Li2O2 (P-6) was studied in HSE06, on the structure from r2SCAN, of the electrons alone, at long wavelengths, where its refractive index from the HSE06 hybrid functional equals 1.640 and its HSE06 birefringence equals 0.302.